DFT results

SrPd2SnAs [P4/nmm], 119Sn Mössbauer spectrum / r2SCAN / tin isomer shift referenced to SnO$_{2}$ or CaSnO$_{3}$: 1.86 mm/s / quadrupole splitting (QS) at the Sn site: -0.12 mm/s / zz component of the Sn electric-field-gradient tensor in its principal axis system: 1.48 ×10²¹ V/m² / EFG asymmetry parameter η at the Sn site: 0.00